Computed values

* Cd₄Mn₄Tm₃ (Immm): DFT (PBE) unit cell volume 470.6 Å³, number of atoms in the cell 22, volume per atom 21.39 Å³
* CuK₂P (Cmcm): DFT (r2SCAN) cell volume V (Z = 4) 416.2 Å³
* W₃Mo (P2/m): DFT (PBE) unit cell volume 64.33 Å³, number of atoms in the cell 4
* TlScS₂ (P6₃/mmc): TPSS unit cell volume (8 atoms) 185.1 Å³
* Bi₃As₅Te₆ (Pm): MACE-MPA-0+D3(BJ) (machine-learned potential) unit cell volume (Z = 1) 398.7 Å³
* PtNdSe₃ (Cmcm): DFT (r2SCAN) volume of the unit cell 441.6 Å³, number of formula units Z 4
* Pt₂SSe₃ (Pm): optB88-vdW cell volume (6 atoms) 128.6 Å³
* gurimite (V₂Ba₃O₈): DFT (r2SCAN) unit cell volume (hexagonal axes, 39 atoms) 620.3 Å³, volume per atom 15.90 Å³
* Ta₂ScC₃ (I4/mmm): DFT (r2SCAN) unit cell volume (12 atoms) 136.6 Å³, volume per atom 11.38 Å³
* Zn₄O₃Se (I4̄2m): DFT (PBEsol) unit cell volume 222.8 Å³, number of atoms in the cell 16
* BiSBr (Pnma): HSE06+D3 volume of the conventional unit cell (Z = 4) 310.1 Å³
* FrSeO₂F (P2₁/m): hybrid DFT (HSE06) volume of the conventional unit cell 257.8 Å³, number of atoms in the cell 10, volume per atom 25.78 Å³
* Ag₂RhSc₃ (Cmmm): DFT (r2SCAN) volume of the conventional unit cell 450.5 Å³, number of atoms in the cell 24, volume per atom 18.77 Å³
* AgMgSb (P4/nmm): DFT (r2SCAN) conventional cell volume 411.5 Å³, number of atoms in the cell 18
* TaMoW2Se8 (Pmm2): r2SCAN+D3(BJ) conventional cell volume (Z = 1) 250.4 Å³
* Ga₃MgBa (I4̄m2): r2SCAN+rVV10 unit cell volume 233.5 Å³, number of atoms in the cell 10, volume per atom 23.35 Å³